r2SCAN+rVV10 predicts that SrSiO₃(111̄) (C2/c) with a BaTe₂(101) (I4/mcm) overlayer has a work of separation of 1.08 J/m², a shortest distance across of 2.57 Å and an interface dipole of -0.164 eV.

r2SCAN meta-GGA gives Rh₂TiSn (space group I4/mmm) a volume of 16 Å³/atom.